Simulation summary

formula; symmetry; system; theory; remark; result; measured
Ga2AlP2As; P3m1; -; GFN1-xTB (tight binding); -; bulk modulus B 60 GPa; -
AlGeK; P4/nmm; -; phonons alone in PBEsol, at 300 K; -; electron mean free path at 300 K 8.0 nm; -
MoB (molybdenum monoboride); P-6m2; fixed MoC cell; GGA-PBEsol; -; "density of states within about 0.2 eV of the Fermi energy 0.813 states/eV per atom; average vF 4.638 10⁵ m/s"; -
Cd3Pd2; P-3m1; fixed Pd2In3 cell; DFT-LDA; -; density of states within about 0.2 eV of the Fermi energy 0.377 states/eV per atom; -
Nb2TaTi; P4mm; -; GGA-PBEsol; -; lowest optical-branch frequency at the BZ center (negative for an imaginary mode) 93.74 cm⁻¹; -
Th3Pd5-type Er3Si5; -; -; r²SCAN; 4f levels left out; calculated bandgap energy 0.00 eV; -
delta-titanium(III) nitride; -; -; optB88-vdW; -; "density of states within about 0.2 eV of the Fermi energy 0.432 states/eV per atom; average vF 6.887 10⁵ m/s; Voigt–Reuss–Hill shear modulus 186.3 GPa; Hill Young's modulus EH 457.5 GPa; second-order elastic constant C11 580.5 GPa; second-order elastic constant C12 129.6 GPa"; shear modulus 192 GPa (cubic), Young's modulus 440 GPa, C11 625 GPa (cubic), C12 171 GPa (cubic)
BRuZr2; P63/mmc; -; r²SCAN; -; "second-order elastic constant C33 272.6 GPa; second-order elastic constant C44 70.23 GPa; Voigt-Reuss-Hill Poisson ratio ν_VRH 0.370; polycrystalline longitudinal sound velocity 5.327 km s⁻¹; transverse acoustic velocity vT in polycrystalline form 2.417 km s⁻¹; elastic-constant Debye temperature TD 318.9 K"; -
Al2MoTi; I4/mmm; -; GGA-PBE; -; ΔHf -0.32 eV/atom; -
γ-titanium monoaluminide; P4/mmm; -; r²SCAN; -; volume per atom 16.1 A^3/atom; -
BiGaO3; Cm; -; a switching path (energies and Berry phases in r2SCAN); -; intrinsic coercive field 30.7 MV/cm; -
wurtzite AlN; P63mc; at 5 GPa; GGA-PBEsol; -; "a 3.091 Å; cell length c 4.939 Å; density 3.331 g/cm3; mean nearest-neighbour (NN) spacing 1.877 Å; shortest Al–X distance (X in the first shell) 1.877 Å; maximum first-shell bond length around aluminum 1.889 Å"; "AlN (hexagonal, P63mc) at ambient pressure: density 3.28 g/cm³; AlN (wurtzite, P63mc) at ambient pressure: a = 3.111, c = 4.978 Å (bulk macrocrystals)"